Simulation summary

r²SCAN predicts that cubic scandium aluminum oxide (Sc6Al2O) (Fm-3m, No. 225) has a computed E_gap of 0.00 eV.